Simulation summary

formula & space group & system & functional & result \\
\hline
TiMoGe & I4/mmm & - & MACE-MPA-0 (machine-learned potential) & frequency of the lowest Γ-point optical mode (negative values denote imaginary frequencies) 111.2 cm^-1 \\
orthorhombic NaO & Cmce, orthorhombic & - & r2SCAN & frequency of the lowest Γ-point optical mode (negative values denote imaginary frequencies) 134.6 cm^-1; ε$_∞$ (isotropic average) 2.313; directionally averaged long-wavelength refractive index 1.521 \\
trigonal CrTa$_5$ & P$\bar{3}$m1, trigonal & - & HSE03 & frequency of the lowest Γ-point optical mode (negative values denote imaginary frequencies) 101.4 cm^-1 \\
orthorhombic SrS$_3$ & Aea2, orthorhombic & - & r2SCAN & frequency of the lowest Γ-point optical mode (negative values denote imaginary frequencies) 31.98 cm^-1; ε$_∞$ (isotropic average) 4.828; directionally averaged long-wavelength refractive index 2.197 \\
rhombohedral Bi$_2$SnZn & R3m, rhombohedral & - & r2SCAN & frequency of the lowest Γ-point optical mode (negative values denote imaginary frequencies) 26.85 cm^-1 \\
cubic Au$_7$V & Fm$\bar{3}$m, cubic & - & PBEsol & frequency of the lowest Γ-point optical mode (negative values denote imaginary frequencies) 55.55 cm^-1 \\
rhombohedral ordered InP$_{0.75}$Sb$_{0.25}$ & R3m, rhombohedral & using the In$_4$As$_3$Sb cell parameters & PET-MAD-S 1.6 (machine-learned potential) & frequency of the lowest Γ-point optical mode (negative values denote imaginary frequencies) 38.54 cm^-1 \\
tetragonal CuPd$_3$Fe$_2$ & P4/mmm, tetragonal & - & PBEsol & frequency of the lowest Γ-point optical mode (negative values denote imaginary frequencies) 87.65 cm^-1 \\
cubic SnO$_2$ & Pa$\bar{3}$, cubic & +1% uniaxial deformation along [111], cell otherwise fixed & N12 & frequency of the lowest Γ-point optical mode (negative values denote imaginary frequencies) 93.28 cm^-1 \\
ZrMoSe4 & P-6m2 & - & r2SCAN+rVV10 & frequency of the lowest Γ-point optical mode (negative values denote imaginary frequencies) 20.31 cm^-1 \\
rhombohedral PbK$_2$GeBr$_6$ & R3, rhombohedral & under 1.5 GPa pressure & r2SCAN & frequency of the lowest Γ-point optical mode (negative values denote imaginary frequencies) 31.51 cm^-1 \\
cubic PtCoSi & F$\bar{4}$3m, cubic & using the IrPtSi cell parameters & LDA & frequency of the lowest Γ-point optical mode (negative values denote imaginary frequencies) 191.5 cm^-1 \\
Cd4S2SeTe & R3m & +1.5% uniaxial strain along [1-100] & Stillinger-Weber (force field) & frequency of the lowest Γ-point optical mode (negative values denote imaginary frequencies) 47.06 cm^-1 \\
monoclinic Pd$_2$TlRbCs$_2$S$_4$ & Cm, monoclinic & +3.38% shear deformation between [001] and [010] & PBEsol & frequency of the lowest Γ-point optical mode (negative values denote imaginary frequencies) 32.91 cm^-1 \\
Nb4CSb2P & P-3m1 & - & PBEsol & frequency of the lowest Γ-point optical mode (negative values denote imaginary frequencies) 83.01 cm^-1 \\
cubic SnAu$_2$Cd & Fm$\bar{3}$m, cubic & - & HISS+SOC & frequency of the lowest Γ-point optical mode (negative values denote imaginary frequencies) 53.29 cm^-1 \\
tetragonal Sn$_4$NiPd & P4/mmm, tetragonal & under 4 GPa pressure & HSEsol & frequency of the lowest Γ-point optical mode (negative values denote imaginary frequencies) 83.89 cm^-1 \\
orthorhombic RuTi$_2$Si$_2$ & Immm, orthorhombic & under biaxial strain of +1.6% in the (001) plane & HSE06 & frequency of the lowest Γ-point optical mode (negative values denote imaginary frequencies) 136.4 cm^-1 \\
triclinic CaBaGe$_4$S$_{10}$ & P1, triclinic & - & SevenNet-l3i5 (machine-learned potential) & frequency of the lowest Γ-point optical mode (negative values denote imaginary frequencies) 44.17 cm^-1 \\
trigonal SnAs$_2$O$_6$F$_2$ & P$\bar{3}$m1, trigonal & - & HSE06+D3 & frequency of the lowest Γ-point optical mode (negative values denote imaginary frequencies) -121.1 cm^-1 \\
trigonal SnZrSSe$_3$ & P3m1, trigonal & - & LDA & frequency of the lowest Γ-point optical mode (negative values denote imaginary frequencies) 24.11 cm^-1 \\
trigonal Ag$_2$Au$_2$CaBa & P$\bar{3}$m1, trigonal & under 8 GPa pressure & r2SCAN & frequency of the lowest Γ-point optical mode (negative values denote imaginary frequencies) 55.45 cm^-1 \\
CdIn2GeO6 & R3 & - & PBEsol & frequency of the lowest Γ-point optical mode (negative values denote imaginary frequencies) 96.33 cm^-1 \\
tetragonal V$_3$Ta$_2$HfC$_6$ & P4/mmm, tetragonal & - & PET-MAD-S 1.6 (machine-learned potential) & frequency of the lowest Γ-point optical mode (negative values denote imaginary frequencies) 58.04 cm^-1 \\